Calculated properties

[r²SCAN+rVV10] amorphous Si88Zr12 oxynitride with 72% N (remark: a learned potential made the glass; this method failed its lab check; its conductivities tend to be low): AF thermal conductivity at room temperature = 1.10 W/mK, thermal diffusivity (300 K) = 0.536 mm²/s
[r²SCAN+rVV10] non-crystalline Si0.82Al0.18O0.378N1.021 (remark: a learned potential made the glass; this method failed its lab check; its conductivities tend to be low): AF thermal conductivity at room temperature = 1.30 W/mK, thermal diffusivity (300 K) = 0.632 mm²/s
[r²SCAN+rVV10] amorphous Si62Y38 oxide (remark: a learned potential made the glass; this method failed its lab check; its conductivities tend to be low): AF thermal conductivity at room temperature = 0.736 W/mK, thermal diffusivity (300 K) = 0.362 mm²/s
[r²SCAN+rVV10] non-crystalline Hf0.92Al0.08O1.261N0.466 (remark: a learned potential made the glass; this method failed its lab check; its conductivities tend to be low): AF thermal conductivity at room temperature = 0.813 W/mK, thermal diffusivity (300 K) = 0.324 mm²/s
[r²SCAN+rVV10] non-crystalline Sb27As17Si12Se44 (remark: a learned potential made the glass; this method failed its lab check; its conductivities tend to be low): AF thermal conductivity at room temperature = 0.140 W/mK, thermal diffusivity (300 K) = 0.108 mm²/s
[r²SCAN+rVV10] non-crystalline 51.8ZrO2–20.5Ta2O5–27.7HfO2 (mol%) (remark: a learned potential made the glass; this method failed its lab check; its conductivities tend to be low): AF thermal conductivity at room temperature = 0.831 W/mK, thermal diffusivity (300 K) = 0.345 mm²/s
[r²SCAN+rVV10] non-crystalline 75SiO2–19Al2O3–6CaO (mol%) (remark: a learned potential made the glass; this method failed its lab check; its conductivities tend to be low): AF thermal conductivity at room temperature = 0.902 W/mK, thermal diffusivity (300 K) = 0.505 mm²/s
[r²SCAN+rVV10] non-crystalline Si67N17H16 (ρ = 2.361 g/cm³) (remark: a learned potential made the glass; this method failed its lab check; its conductivities tend to be low): AF thermal conductivity at room temperature = 0.698 W/mK, thermal diffusivity (300 K) = 0.386 mm²/s
[r²SCAN+rVV10] non-crystalline Ge39Sb12Se27S22 (remark: a learned potential made the glass; this method failed its lab check; its conductivities tend to be low): AF thermal conductivity at room temperature = 0.195 W/mK, thermal diffusivity (300 K) = 0.132 mm²/s
[r²SCAN+rVV10] non-crystalline 66.7HfO2–33.3Lu2O3 (mol%) (remark: a learned potential made the glass; this method failed its lab check; its conductivities tend to be low): AF thermal conductivity at room temperature = 0.748 W/mK, thermal diffusivity (300 K) = 0.310 mm²/s
[r²SCAN+rVV10] non-crystalline Sb7S50Te43 (remark: a learned potential made the glass; this method failed its lab check; its conductivities tend to be low): AF thermal conductivity at room temperature = 0.147 W/mK, thermal diffusivity (300 K) = 0.115 mm²/s
[r²SCAN+rVV10] non-crystalline 93HfO2–7GeO2 (mol%) (remark: a learned potential made the glass; this method failed its lab check; its conductivities tend to be low): AF thermal conductivity at room temperature = 0.813 W/mK, thermal diffusivity (300 K) = 0.325 mm²/s